Calculated properties

With TPSSh, we obtain for KTlS₂ (P-6m2) a cell volume V (4 atoms) of 124.8 Å³.

Calculations on Cr₂V₃O₆ (C2/m) with r2SCAN+U yield a cell volume V of 222.6 Å³, a number of formula units Z of 2 and a volume per atom of 10.12 Å³.